{"compound": "monoclinic Ca4GeN4", "space_group": "No. 14", "system": "N-site O (ON), Wyckoff position 4e at (0.09, 0.75, 0.51)", "method": "HSE06", "(+1/0) defect level above the top of the valence band [eV]": 2.43, "(+1/0) defect level below the bottom of the conduction band [eV]": 0.02}
{"compound": "orthorhombic barium calcium oxide BaCaO2", "space_group": "No. 62", "system": "Ca-site Mn (MnCa)", "method": "r²SCAN with HSE06 band edges", "(+3/+2) defect level above the top of the valence band [eV]": 0.66, "(+3/+2) defect level below the bottom of the conduction band [eV]": 3.61, "(+2/+1) defect level above the top of the valence band [eV]": 1.33, "(+2/+1) defect level below the bottom of the conduction band [eV]": 2.93, "(+1/0) defect level above the top of the valence band [eV]": 2.31, "(+1/0) defect level below the bottom of the conduction band [eV]": 1.96}
{"compound": "GaAl3P4", "space_group": "P-43m", "system": "V on Ga's site", "method": "HSE06", "(+1/0) defect level above the top of the valence band [eV]": 0.01, "(+1/0) defect level below the bottom of the conduction band [eV]": 2.30, "(0/−1) defect level above the top of the valence band [eV]": 1.91, "(0/−1) defect level below the bottom of the conduction band [eV]": 0.40}
{"compound": "Ruddlesden–Popper Sr3Ti2O7", "space_group": "I4/mmm", "system": "interstitial H", "method": "HSE06", "remark": "further charges may be stable", "(+1/−1) defect level above the top of the valence band [eV]": 3.36, "(+1/−1) defect level below the bottom of the conduction band [eV]": 0.09}
{"compound": "γ-germanium(IV) nitride", "system": "Ge-site Al (AlGe), on the 16d position, fractional coordinates 0.5, 0.5, 0.5", "method": "r²SCAN with HSE06 band edges", "remark": "further charges may be stable", "(0/−1) defect level above the top of the valence band [eV]": 0.39, "(0/−1) defect level below the bottom of the conduction band [eV]": 3.05}
{"compound": "2H-MoS2", "space_group": "P63/mmc", "system": "Cl on S's site next to a vacancy of S", "method": "HSE06", "remark": "Cl_S–v_S(+1) has its parts in two layers", "(+1/0) defect level above the top of the valence band [eV]": 0.22, "(+1/0) defect level below the bottom of the conduction band [eV]": 1.21}
{"compound": "cubic strontium titanium oxide Sr6TiO8", "space_group": "No. 225", "system": "Sr-site La (LaSr)", "method": "HSE06", "remark": "further charges may be stable", "(+1/0) defect level above the top of the valence band [eV]": 3.95, "(+1/0) defect level below the bottom of the conduction band [eV]": 0.80}
{"compound": "rhombohedral potassium neodymium sulfide KNdS2", "space_group": "No. 166", "system": "S vacancy (VS)", "method": "DD-RSH-CAM", "remark": "further charges may be stable; 4f levels left out", "(+2/+1) defect level above the top of the valence band [eV]": 2.66, "(+2/+1) defect level below the bottom of the conduction band [eV]": 1.21, "(+1/0) defect level above the top of the valence band [eV]": 3.48, "(+1/0) defect level below the bottom of the conduction band [eV]": 0.39}
{"compound": "rhombohedral scandium indium oxide ScInO3", "space_group": "No. 148", "system": "interstitial H atom (H_i)", "method": "r²SCAN with HSE06 band edges", "(+1/−1) defect level above the top of the valence band [eV]": 4.04, "(+1/−1) defect level below the bottom of the conduction band [eV]": 0.84}
{"compound": "HgTe", "space_group": "P3221", "system": "interstitial H", "method": "r²SCAN+rVV10 with HSE06 band edges", "(+1/−1) defect level above the top of the valence band [eV]": 0.81, "(+1/−1) defect level below the bottom of the conduction band [eV]": 0.14}
{"compound": "bixbyite yttrium(III) oxide", "system": "Si–vacancy complex (SiY–VY)", "method": "PBE0", "remark": "the host may rearrange around Si_Y–v_Y(+1)", "(+1/−2) defect level above the top of the valence band [eV]": 2.17}
{"compound": "tetragonal barium hafnium oxide Ba2HfO4", "space_group": "No. 139", "system": "O-site N (NO), on the 4c site with fractional coordinates (0, 0.5, 0)", "method": "HSE06", "(0/−1) defect level above the top of the valence band [eV]": 1.89, "(0/−1) defect level below the bottom of the conduction band [eV]": 2.97}
{"compound": "O66.67Ti33.33 glass", "system": "Ti-site Y (YTi), site-averaged", "method": "HSE06", "remark": "this method failed its lab check; a learned potential made the glass", "(0/−1) defect level above the top of the valence band [eV]": 1.23, "(0/−1) defect level below the bottom of the conduction band [eV]": 3.01}
{"compound": "orthorhombic strontium zinc palladium oxide Sr2ZnPdO5", "space_group": "No. 36", "system": "Pd on the Zn site (PdZn)", "method": "HSE06", "remark": "further charges may be stable", "(+2/+1) defect level above the top of the valence band [eV]": 0.25, "(+2/+1) defect level below the bottom of the conduction band [eV]": 1.67}
{"compound": "2H-gallium(III) arsenide", "system": "Ga-site Si (SiGa)", "method": "r²SCAN with HSE06 band edges", "(+1/0) defect level above the top of the valence band [eV]": 1.34, "(+1/0) defect level below the bottom of the conduction band [eV]": 0.01, "observed": "GaAs (F-43m): defect level below the conduction band 5.8 meV (for Si, shallow donor), defect level below the conduction band 5.84 meV (for Si, donor)"}
{"compound": "triclinic RbZn2HP2O8", "space_group": "No. 2", "system": "native Rb interstitial (Rb_i)", "method": "r²SCAN with HSE06 band edges", "remark": "further charges may be stable", "(+1/0) defect level above the top of the valence band [eV]": 4.85, "(+1/0) defect level below the bottom of the conduction band [eV]": 1.11}
{"compound": "tetragonal Zn2TeSe", "space_group": "No. 122", "system": "Te on the Zn site (TeZn)", "method": "DD-RSH-CAM", "(+2/+1) defect level above the top of the valence band [eV]": 0.44, "(+2/+1) defect level below the bottom of the conduction band [eV]": 2.36, "(+1/0) defect level above the top of the valence band [eV]": 0.91, "(+1/0) defect level below the bottom of the conduction band [eV]": 1.89, "(0/−1) defect level above the top of the valence band [eV]": 1.88, "(0/−1) defect level below the bottom of the conduction band [eV]": 0.92}
{"compound": "orthorhombic lanthanum zinc oxide La2Zn2O5", "space_group": "No. 62", "system": "native La interstitial (La_i)", "method": "DD-RSH-CAM", "(+3/+2) defect level above the top of the valence band [eV]": 4.14, "(+3/+2) defect level below the bottom of the conduction band [eV]": 0.58}
{"compound": "α-aluminium oxide", "space_group": "No. 167", "system": "Cl–Zr complex (ClO–ZrAl)", "method": "HSE06", "remark": "Cl_O–Zr_Al(-1) has rearranged away from the named sites; the host may rearrange around Cl_O–Zr_Al(-1); Cl_O–Zr_Al(-2) has rearranged away from the named sites; the host may rearrange around Cl_O–Zr_Al(-2)", "(−1/−2) defect level above the top of the valence band [eV]": 8.00, "(−1/−2) defect level below the bottom of the conduction band [eV]": 0.10}
{"compound": "NaPr(SeO4)2", "space_group": "P-1", "system": "Na vacancy", "method": "HSE06", "remark": "further charges may be stable; 4f levels left out", "(0/−1) defect level above the top of the valence band [eV]": 0.68, "(0/−1) defect level below the bottom of the conduction band [eV]": 5.10}
{"compound": "tetragonal cadmium zinc telluride Cd3ZnTe4", "space_group": "No. 121", "system": "Zn-site Al (AlZn)", "method": "HSE06", "(+1/0) defect level above the top of the valence band [eV]": 1.70, "(+1/0) defect level below the bottom of the conduction band [eV]": 0.01}
{"compound": "8H-zinc(II) sulfide", "space_group": "No. 186", "system": "S-site F (FS), Wyckoff position 2b at (1/3, 2/3, 0.84)", "method": "DD-RSH-CAM", "(+1/−1) defect level above the top of the valence band [eV]": 3.09, "(+1/−1) defect level below the bottom of the conduction band [eV]": 1.01}
{"compound": "rhombohedral BiSbTe3", "space_group": "No. 160", "system": "Sb-site vanadium", "method": "r²SCAN+rVV10 with HSE06 band edges", "(0/−1) defect level above the top of the valence band [eV]": 0.07, "(0/−1) defect level below the bottom of the conduction band [eV]": 0.57}
{"compound": "monoclinic Cu2SiS3", "space_group": "No. 9", "system": "Si on the Cu site (SiCu), site 4a: 0 0.09 0", "method": "r²SCAN with HSE06 band edges", "remark": "further charges may be stable", "(+3/+1) defect level above the top of the valence band [eV]": 0.36, "(+3/+1) defect level below the bottom of the conduction band [eV]": 2.09, "(+1/−1) defect level above the top of the valence band [eV]": 1.44, "(+1/−1) defect level below the bottom of the conduction band [eV]": 1.02}